DFT results

r2SCAN run on Y₃NiGe₃ in C2/m finished: real part of the dielectric function at 633 nm = 5.0, imaginary part of the relative permittivity at 633 nm = 14
r2SCAN run on Mg2PtGe in P63/mmc finished: real part of the dielectric function at 633 nm = 4.5, imaginary part of the relative permittivity at 633 nm = 21
r2SCAN run on LaRh₆In₅ in Cmmm finished: real part of the dielectric function at 633 nm = 4.3, imaginary part of the relative permittivity at 633 nm = 21
r2SCAN run on CaRu₂GaC in Cmcm finished: real part of the dielectric function at 633 nm = -3.8, imaginary part of the relative permittivity at 633 nm = 18
r2SCAN run on LaGa2Al in Cmcm finished: real part of the dielectric function at 633 nm = -11, imaginary part of the relative permittivity at 633 nm = 30
r2SCAN run on Ta₃InB₂ in P6₃/mmc finished: real part of the dielectric function at 633 nm = 3.5, imaginary part of the relative permittivity at 633 nm = 22
r2SCAN run on La₃Cu₂Zn₂As₄ in P-3m1 finished: real part of the dielectric function at 633 nm = 8.5, imaginary part of the relative permittivity at 633 nm = 12
r2SCAN run on ZrNi₂Pd in P4/mmm finished: real part of the dielectric function at 633 nm = 16, imaginary part of the relative permittivity at 633 nm = 52
r2SCAN run on MgZr₅N₆ in C2/m finished: real part of the dielectric function at 633 nm = -9.3, imaginary part of the relative permittivity at 633 nm = 3.5
r2SCAN+U+rVV10 run on CuNiF₂ in R-3m finished: real part of the dielectric function at 633 nm = -1.1, imaginary part of the relative permittivity at 633 nm = 3.5
r2SCAN run on Ba₂SrAl₂Ge₂ in Immm finished: real part of the dielectric function at 633 nm = 8.7, imaginary part of the relative permittivity at 633 nm = 16
r2SCAN run on Ca₂Cu₄SnAs₃ in P-4m2 finished: real part of the dielectric function at 633 nm = 6.0, imaginary part of the relative permittivity at 633 nm = 8.0
r2SCAN run on CaPt₆CuB₂ in P6/mmm finished: real part of the dielectric function at 633 nm = -9.2, imaginary part of the relative permittivity at 633 nm = 19
r2SCAN run on Mn5FeCo4 in P4/mmm finished: real part of the dielectric function at 633 nm = 3.7, imaginary part of the relative permittivity at 633 nm = 17
r2SCAN run on Ti₂RhAl in F-43m finished: real part of the dielectric function at 633 nm = 16, imaginary part of the relative permittivity at 633 nm = 40
r2SCAN run on Ti4CN3 in P2/c finished: real part of the dielectric function at 633 nm = -3.9, imaginary part of the relative permittivity at 633 nm = 2.9
r2SCAN run on Pd₃AgAu₃ in P6₃/m finished: real part of the dielectric function at 633 nm = -6.5, imaginary part of the relative permittivity at 633 nm = 19
r2SCAN run on SmRh₄B₄ in P4₂/nmc finished: imaginary part of the relative permittivity at 633 nm = 19
r2SCAN run on V2MoCr2 in R-3m finished: real part of the dielectric function at 633 nm = 3.5, imaginary part of the relative permittivity at 633 nm = 33
r2SCAN+rVV10 run on AuAlSe2 in P21/m finished: real part of the dielectric function at 633 nm = 3.9, imaginary part of the relative permittivity at 633 nm = 3.0
r2SCAN run on filled skutterudite NdOs₄P₁₂ finished: real part of the dielectric function at 633 nm = 19, imaginary part of the relative permittivity at 633 nm = 14
r2SCAN run on CuTi₈N₄ in C2/m finished: real part of the dielectric function at 633 nm = 1.5, imaginary part of the relative permittivity at 633 nm = 17
r2SCAN run on ZrRh3B in Pm-3m finished: real part of the dielectric function at 633 nm = 12, imaginary part of the relative permittivity at 633 nm = 16
r2SCAN run on YAuIn₃ in I4mm finished: real part of the dielectric function at 633 nm = -3.7, imaginary part of the relative permittivity at 633 nm = 30